Computed values

Q: What does DFT-r2SCAN give for Ge1 Pd3 Sn2 in P2₁/m?
A: The 400–700 nm absorption cross section per volume of a sphere in water in the small-particle limit is 16 μm²/μm³ and the 700–1350 nm absorption cross section per volume of a sphere in water in the small-particle limit is 3.9 μm²/μm³.

Task: estimate the DFT-r2SCAN result for Au2 Sn1 Zn8 in C2/m.
Answer: 400–700 nm absorption cross section per volume of a sphere in water in the small-particle limit 5.5 μm²/μm³ and 700–1350 nm absorption cross section per volume of a sphere in water in the small-particle limit 1.2 μm²/μm³

Q: What does DFT-r2SCAN give for Al4 Ba2 Ge3 Zn1 in P4̄m2?
A: The 400–700 nm absorption cross section per volume of a sphere in water in the small-particle limit is 13 μm²/μm³ and the 700–1350 nm absorption cross section per volume of a sphere in water in the small-particle limit is 4.5 μm²/μm³.

Task: estimate the DFT-r2SCAN result for 1H-CaAlSi.
Answer: 400–700 nm absorption cross section per volume of a sphere in water in the small-particle limit 14 μm²/μm³ and 700–1350 nm absorption cross section per volume of a sphere in water in the small-particle limit 11 μm²/μm³

Q: What does DFT-r2SCAN give for Ga3 In3 Sn1 in P6₃/m?
A: The 400–700 nm absorption cross section per volume of a sphere in water in the small-particle limit is 2.8 μm²/μm³ and the 700–1350 nm absorption cross section per volume of a sphere in water in the small-particle limit is 0.80 μm²/μm³.

Q: What does DFT-r2SCAN give for La1 Zn2 in Imma?
A: The 400–700 nm absorption cross section per volume of a sphere in water in the small-particle limit is 18 μm²/μm³ and the 700–1350 nm absorption cross section per volume of a sphere in water in the small-particle limit is 5.0 μm²/μm³.

Task: estimate the DFT-r2SCAN result for Ga1 Mg1 Rh2 in P4/mmm.
Answer: 400–700 nm absorption cross section per volume of a sphere in water in the small-particle limit 19 μm²/μm³ and 700–1350 nm absorption cross section per volume of a sphere in water in the small-particle limit 7.2 μm²/μm³

Q: What does DFT-r2SCAN give for Co2 Pt1 S4 in Fd3̄m?
A: The 400–700 nm absorption cross section per volume of a sphere in water in the small-particle limit is 16 μm²/μm³ and the 700–1350 nm absorption cross section per volume of a sphere in water in the small-particle limit is 6.5 μm²/μm³.

Task: estimate the r2SCAN+rVV10 result for Ag1 Mo6 Te6 in C2/m.
Answer: 400–700 nm absorption cross section per volume of a sphere in water in the small-particle limit 7.0 μm²/μm³ and 700–1350 nm absorption cross section per volume of a sphere in water in the small-particle limit 2.3 μm²/μm³

Task: estimate the r2SCAN+rVV10 result for Bi3 In5 in I4/mcm.
Answer: 400–700 nm absorption cross section per volume of a sphere in water in the small-particle limit 6.8 μm²/μm³ and 700–1350 nm absorption cross section per volume of a sphere in water in the small-particle limit 1.6 μm²/μm³

Task: estimate the r2SCAN+rVV10 result for Ge1 La2 S1 in R3̄m.
Answer: 400–700 nm absorption cross section per volume of a sphere in water in the small-particle limit 16 μm²/μm³ and 700–1350 nm absorption cross section per volume of a sphere in water in the small-particle limit 8.2 μm²/μm³

Task: estimate the DFT-r2SCAN result for N1 P1 Zr2 in P6₃/mmc.
Answer: 400–700 nm absorption cross section per volume of a sphere in water in the small-particle limit 15 μm²/μm³ and 700–1350 nm absorption cross section per volume of a sphere in water in the small-particle limit 4.9 μm²/μm³

Q: What does DFT-r2SCAN give for Ca1 Mg5 Pd2 in Immm?
A: The 400–700 nm absorption cross section per volume of a sphere in water in the small-particle limit is 30 μm²/μm³ and the 700–1350 nm absorption cross section per volume of a sphere in water in the small-particle limit is 2.2 μm²/μm³.

Task: estimate the DFT-r2SCAN result for Hf2 P1 S1 in R3m.
Answer: 400–700 nm absorption cross section per volume of a sphere in water in the small-particle limit 24 μm²/μm³ and 700–1350 nm absorption cross section per volume of a sphere in water in the small-particle limit 5.1 μm²/μm³

Task: estimate the DFT-r2SCAN result for SrScPt2In in I-4m2.
Answer: 400–700 nm absorption cross section per volume of a sphere in water in the small-particle limit 18 μm²/μm³ and 700–1350 nm absorption cross section per volume of a sphere in water in the small-particle limit 9.0 μm²/μm³

Task: estimate the DFT-r2SCAN result for Fe6 Ge1 Si1 in P4/mmm.
Answer: 400–700 nm absorption cross section per volume of a sphere in water in the small-particle limit 18 μm²/μm³ and 700–1350 nm absorption cross section per volume of a sphere in water in the small-particle limit 5.3 μm²/μm³

Q: What does DFT-r2SCAN give for Bi3 Ir2 Mg8 in Cmmm?
A: The 400–700 nm absorption cross section per volume of a sphere in water in the small-particle limit is 19 μm²/μm³ and the 700–1350 nm absorption cross section per volume of a sphere in water in the small-particle limit is 5.3 μm²/μm³.

Q: What does DFT-r2SCAN give for Cu2 Pt5 W1 in I4/mmm?
A: The 400–700 nm absorption cross section per volume of a sphere in water in the small-particle limit is 9.2 μm²/μm³ and the 700–1350 nm absorption cross section per volume of a sphere in water in the small-particle limit is 2.9 μm²/μm³.

Task: estimate the DFT-r2SCAN result for Al2 Cu1 Zn6 in C2/m.
Answer: 400–700 nm absorption cross section per volume of a sphere in water in the small-particle limit 6.8 μm²/μm³ and 700–1350 nm absorption cross section per volume of a sphere in water in the small-particle limit 2.4 μm²/μm³

Task: estimate the DFT-r2SCAN result for TiPd2Bi in P4/mmm.
Answer: 400–700 nm absorption cross section per volume of a sphere in water in the small-particle limit 13 μm²/μm³ and 700–1350 nm absorption cross section per volume of a sphere in water in the small-particle limit 4.3 μm²/μm³

Q: What does DFT-r2SCAN give for Ru2 Sc2 Zr1 in Cmmm?
A: The 400–700 nm absorption cross section per volume of a sphere in water in the small-particle limit is 13 μm²/μm³ and the 700–1350 nm absorption cross section per volume of a sphere in water in the small-particle limit is 4.5 μm²/μm³.

Q: What does DFT-r2SCAN give for Rh1 Sn4 in I4₁/acd?
A: The 400–700 nm absorption cross section per volume of a sphere in water in the small-particle limit is 10 μm²/μm³ and the 700–1350 nm absorption cross section per volume of a sphere in water in the small-particle limit is 3.8 μm²/μm³.

Task: estimate the DFT-r2SCAN result for Co1 Cr1 Mo1 in Imma.
Answer: 400–700 nm absorption cross section per volume of a sphere in water in the small-particle limit 8.2 μm²/μm³ and 700–1350 nm absorption cross section per volume of a sphere in water in the small-particle limit 2.6 μm²/μm³

Task: estimate the DFT-r2SCAN result for Ge1 In2 La5 in Pbam.
Answer: 400–700 nm absorption cross section per volume of a sphere in water in the small-particle limit 17 μm²/μm³ and 700–1350 nm absorption cross section per volume of a sphere in water in the small-particle limit 5.1 μm²/μm³

Q: What does DFT-r2SCAN give for Ga2 La2 Rh5 Sn1 in P4/mbm?
A: The 400–700 nm absorption cross section per volume of a sphere in water in the small-particle limit is 15 μm²/μm³ and the 700–1350 nm absorption cross section per volume of a sphere in water in the small-particle limit is 5.5 μm²/μm³.

Q: What does DFT-r2SCAN give for Al1 Sc1 Ti1 Zr1 in P4/nmm?
A: The 400–700 nm absorption cross section per volume of a sphere in water in the small-particle limit is 16 μm²/μm³ and the 700–1350 nm absorption cross section per volume of a sphere in water in the small-particle limit is 4.8 μm²/μm³.

Task: estimate the r2SCAN+rVV10 result for nickel(II) telluride in R3̄m.
Answer: 400–700 nm absorption cross section per volume of a sphere in water in the small-particle limit 33 μm²/μm³ and 700–1350 nm absorption cross section per volume of a sphere in water in the small-particle limit 5.8 μm²/μm³

Task: estimate the DFT-r2SCAN result for Co3 Ni1 Ti4 in R3̄m.
Answer: 400–700 nm absorption cross section per volume of a sphere in water in the small-particle limit 9.2 μm²/μm³ and 700–1350 nm absorption cross section per volume of a sphere in water in the small-particle limit 6.5 μm²/μm³

Q: What does DFT-r2SCAN give for Ir1 Rh1 Sc1 Sn1 in I4̄m2?
A: The 400–700 nm absorption cross section per volume of a sphere in water in the small-particle limit is 15 μm²/μm³ and the 700–1350 nm absorption cross section per volume of a sphere in water in the small-particle limit is 3.6 μm²/μm³.

Task: estimate the DFT-r2SCAN result for Ga1 In1 Pd2 in P2₁.
Answer: 400–700 nm absorption cross section per volume of a sphere in water in the small-particle limit 16 μm²/μm³ and 700–1350 nm absorption cross section per volume of a sphere in water in the small-particle limit 5.4 μm²/μm³

Task: estimate the DFT-r2SCAN result for Ba1 Ga1 Mg2 Rh1 in P4/mmm.
Answer: 400–700 nm absorption cross section per volume of a sphere in water in the small-particle limit 13 μm²/μm³ and 700–1350 nm absorption cross section per volume of a sphere in water in the small-particle limit 7.3 μm²/μm³

Task: estimate the DFT-r2SCAN result for L12 Mg₃In in Pm3̄m.
Answer: 400–700 nm absorption cross section per volume of a sphere in water in the small-particle limit 7.5 μm²/μm³ and 700–1350 nm absorption cross section per volume of a sphere in water in the small-particle limit 1.7 μm²/μm³